| Compound | Symmetry | Functional | Largest Pockels coefficient [pm/V] | Largest n3r [pm/V] | Largest n3r over the permittivity along the field [pm/V] |
|---|---|---|---|---|---|
| Ag$_{2}$GaAlTe$_{4}$ | I$\bar{4}$, tetragonal | r²SCAN and r²SCAN+rVV10 | 6.59 | 169 | 15.9 |
| γ-SeO2 | Pmc21 | r²SCAN and r²SCAN+rVV10 | 11.5 | 88.5 | 9.62 |
| tetragonal PbTeO$_{3}$ | - | r2SCAN meta-GGA | 4.39 | 46.4 | 1.67 |
| RbSr(CO$_{3}$)F | P$\bar{6}$m2, hexagonal | r2SCAN meta-GGA | 3.26 | 12.2 | 1.60 |
| CaBiGaB$_{2}$O$_{7}$ | Cmm2, orthorhombic | r2SCAN meta-GGA | 5.83 | 46.7 | 1.74 |
| ZnIn$_{2}$Te$_{2}$Se$_{2}$ | C2, monoclinic | r²SCAN and r²SCAN+rVV10 | 6.96 | 166 | 14.8 |
| Cs$_{3}$B$_{6}$H$_{12}$S$_{4}$Br | P6$_{3}$mc, hexagonal | r2SCAN meta-GGA | 0.46 | 2.30 | 0.44 |
| C40 CrSi2 | P6222 | r2SCAN meta-GGA | 0.29 | 38.1 | 0.67 |
| Li2B10H10 | P6422 | r2SCAN meta-GGA | 0.03 | 0.14 | 0.03 |
| Cs2TeO3 | P321 | r²SCAN and r²SCAN+rVV10 | 2.82 | 14.0 | 1.67 |
| Au$_{2}$GeS$_{3}$ | Cmc2$_{1}$, orthorhombic | r²SCAN and r²SCAN+rVV10 | 2.19 | 43.6 | 4.88 |